compound, space group, functional, result
BaSrPtGa, "R3m, rhombohedral", r²SCAN+rVV10, "electrons per atom (filled shells, Ba 5p) 6.0; band centre from the Fermi level (filled shells, Ba 5p) -14.12 eV; electrons per atom (filled shells, Pt 5d) 9.2; band centre from the Fermi level (filled shells, Pt 5d) -3.24 eV; electrons per atom (filled shells, Ga 4s) 1.6; band centre from the Fermi level (filled shells, Ga 4s) -6.28 eV"
Sc6GeSb2Te3, "C2/m, monoclinic", r²SCAN, "electrons per atom (filled shells, Sc 3d) 1.8; band centre from the Fermi level (filled shells, Sc 3d) -2.69 eV; electrons per atom (filled shells, Ge 4s) 1.5; band centre from the Fermi level (filled shells, Ge 4s) -8.67 eV; electrons per atom (filled shells, Ge 4p) 3.5; band centre from the Fermi level (filled shells, Ge 4p) -2.22 eV"
Sr3BiO6, "R-3, rhombohedral", r²SCAN, "electrons per atom (filled shells, Bi 6s) 0.9; band centre from the Fermi level (filled shells, Bi 6s) -7.77 eV; electrons per atom (filled shells, Bi 6p) 1.1; band centre from the Fermi level (filled shells, Bi 6p) -3.18 eV; electrons per atom (filled shells, O 2p) 5.1; band centre from the Fermi level (filled shells, O 2p) -1.20 eV"
Ca4Mg3FeSi8O24, "P1, triclinic", r²SCAN+U, "electrons per atom (filled shells, Fe 3d) 6.2; band centre from the valence band top (filled shells, Fe 3d) -3.26 eV; electrons per atom (filled shells, Si 3p) 0.9; band centre from the valence band top (filled shells, Si 3p) -6.67 eV; electrons per atom (filled shells, O 2p) 5.2; band centre from the valence band top (filled shells, O 2p) -4.87 eV"
C14H10Cl2Fe2O4Si, "C2/c, monoclinic", r²SCAN+rVV10, "electrons per atom (filled shells, Fe 3d) 6.8; band centre from the valence band top (filled shells, Fe 3d) -1.38 eV; electrons per atom (filled shells, H 1s) 0.7; band centre from the valence band top (filled shells, H 1s) -6.44 eV; electrons per atom (filled shells, Si 3p) 1.9; band centre from the valence band top (filled shells, Si 3p) -2.79 eV"
La2MnPt4Sb3, "P-4m2, tetragonal", r²SCAN, "electrons per atom (filled shells, Pt 5d) 9.1; band centre from the Fermi level (filled shells, Pt 5d) -3.71 eV; electrons per atom (filled shells, Sb 5s) 1.5; band centre from the Fermi level (filled shells, Sb 5s) -10.47 eV; electrons per atom (filled shells, Sb 5p) 3.5; band centre from the Fermi level (filled shells, Sb 5p) -4.16 eV"
UNp2O6, Immm, r²SCAN+U, "electrons per atom (filled shells, Np 5f) 3.7; band centre from the valence band top (filled shells, Np 5f) -1.81 eV; electrons per atom (filled shells, O 2p) 4.7; band centre from the valence band top (filled shells, O 2p) -4.14 eV"
MoRh6Zn5, Cmmm, r²SCAN, "electrons per atom (filled shells, Mo 4d) 5.0; band centre from the Fermi level (filled shells, Mo 4d) -3.80 eV; electrons per atom (filled shells, Rh 4d) 8.6; band centre from the Fermi level (filled shells, Rh 4d) -2.53 eV; electrons per atom (filled shells, Zn 3d) 10; band centre from the Fermi level (filled shells, Zn 3d) -6.99 eV"
Sr2Mg2Bi3, "C2/m, monoclinic", r²SCAN+rVV10, "electrons per atom (filled shells, Bi 6s) 1.8; band centre from the valence band top (filled shells, Bi 6s) -10.64 eV; electrons per atom (filled shells, Bi 6p) 4.7; band centre from the valence band top (filled shells, Bi 6p) -2.06 eV"
RuZnSi4, "I4/mcm, tetragonal", r²SCAN, "electrons per atom (filled shells, Ru 4d) 7.6; band centre from the Fermi level (filled shells, Ru 4d) -4.05 eV; electrons per atom (filled shells, Zn 3d) 9.9; band centre from the Fermi level (filled shells, Zn 3d) -8.37 eV; electrons per atom (filled shells, Si 3p) 2.8; band centre from the Fermi level (filled shells, Si 3p) -4.88 eV"
Nd2AlGe6, "C2/m, monoclinic", r²SCAN, "electrons per atom (filled shells, Ge 4p) 2.7; band centre from the Fermi level (filled shells, Ge 4p) -3.51 eV"
Y3Si4, Cmcm, r²SCAN, "electrons per atom (filled shells, Y 4d) 2.2; band centre from the Fermi level (filled shells, Y 4d) -2.28 eV; electrons per atom (filled shells, Si 3p) 2.9; band centre from the Fermi level (filled shells, Si 3p) -3.00 eV"
La2Ru7B8, "P4_2/m, tetragonal", r²SCAN, "electrons per atom (filled shells, La 5d) 1.9; band centre from the Fermi level (filled shells, La 5d) -3.04 eV; electrons per atom (filled shells, La 4f) 0.2; band centre from the Fermi level (filled shells, La 4f) -2.04 eV; electrons per atom (filled shells, Ru 4d) 7.1; band centre from the Fermi level (filled shells, Ru 4d) -3.31 eV"
V4Mn3Rh, P4/mmm, r²SCAN, "electrons per atom (filled shells, V 3d) 3.9; band centre from the Fermi level (filled shells, V 3d) -2.11 eV; electrons per atom (filled shells, Mn 3d) 5.8; band centre from the Fermi level (filled shells, Mn 3d) -2.68 eV; electrons per atom (filled shells, Rh 4d) 8.3; band centre from the Fermi level (filled shells, Rh 4d) -3.74 eV"
Y4NiAl, "P2_1/m, monoclinic", r²SCAN, "electrons per atom (filled shells, Y 4d) 2.1; band centre from the Fermi level (filled shells, Y 4d) -1.43 eV; electrons per atom (filled shells, Ni 3d) 8.9; band centre from the Fermi level (filled shells, Ni 3d) -1.96 eV; electrons per atom (filled shells, Al 3p) 2.5; band centre from the Fermi level (filled shells, Al 3p) -1.55 eV"
LaAgAl3, "I4mm, tetragonal", r²SCAN, "electrons per atom (filled shells, La 5d) 2.3; band centre from the Fermi level (filled shells, La 5d) -2.04 eV; electrons per atom (filled shells, La 4f) 0.1; band centre from the Fermi level (filled shells, La 4f) -1.57 eV; electrons per atom (filled shells, Ag 4d) 9.7; band centre from the Fermi level (filled shells, Ag 4d) -5.83 eV"
LaCF, "C2/m, monoclinic", r²SCAN, "electrons per atom (filled shells, F 2p) 5.5; band centre from the Fermi level (filled shells, F 2p) -7.42 eV"
Y2Au2Pb, P42/mnm, r²SCAN, "electrons per atom (filled shells, Pb 6p) 2.9; band centre from the Fermi level (filled shells, Pb 6p) -2.58 eV"
Cs3Al2H9, "P6_3/mmc, hexagonal", r²SCAN, "electrons per atom (filled shells, Cs 5p) 6.0; band centre from the valence band top (filled shells, Cs 5p) -7.60 eV; electrons per atom (filled shells, Al 3p) 2.0; band centre from the valence band top (filled shells, Al 3p) -2.62 eV; electrons per atom (filled shells, H 1s) 1.3; band centre from the valence band top (filled shells, H 1s) -1.73 eV"
BaPTe3, "P2_1/c, monoclinic", r²SCAN+rVV10, "electrons per atom (filled shells, Ba 5p) 6.0; band centre from the valence band top (filled shells, Ba 5p) -12.89 eV; electrons per atom (filled shells, P 3p) 3.2; band centre from the valence band top (filled shells, P 3p) -5.45 eV; electrons per atom (filled shells, Te 5s) 1.9; band centre from the valence band top (filled shells, Te 5s) -10.22 eV"
post-perovskite MgGeO3, "Cmcm, orthorhombic", r²SCAN, "electrons per atom (filled shells, Ge 4s) 0.6; band centre from the valence band top (filled shells, Ge 4s) -7.63 eV; electrons per atom (filled shells, Ge 4p) 0.9; band centre from the valence band top (filled shells, Ge 4p) -4.61 eV; electrons per atom (filled shells, O 2p) 5.2; band centre from the valence band top (filled shells, O 2p) -2.61 eV"
CaMn2Bi2, "P2_1/m, monoclinic", r²SCAN, "electrons per atom (filled shells, Mn 3d) 5.5; band centre from the valence band top (filled shells, Mn 3d) -3.77 eV; electrons per atom (filled shells, Bi 6s) 1.8; band centre from the valence band top (filled shells, Bi 6s) -11.19 eV; electrons per atom (filled shells, Bi 6p) 4.5; band centre from the valence band top (filled shells, Bi 6p) -2.61 eV"
Rb2UHfO6, "Fm-3m, cubic", r²SCAN, "electrons per atom (filled shells, Rb 4p) 5.9; band centre from the valence band top (filled shells, Rb 4p) -8.38 eV; electrons per atom (filled shells, U 6d) 1.7; band centre from the valence band top (filled shells, U 6d) -2.77 eV; electrons per atom (filled shells, U 5f) 2.4; band centre from the valence band top (filled shells, U 5f) -1.75 eV"
YScS3, "Pnma, orthorhombic", r²SCAN, "electrons per atom (filled shells, Y 4d) 1.7; electrons per atom (filled shells, Sc 3d) 1.6; electrons per atom (filled shells, S 3p) 4.8; band centre from the valence band top (filled shells, S 3p) -2.81 eV"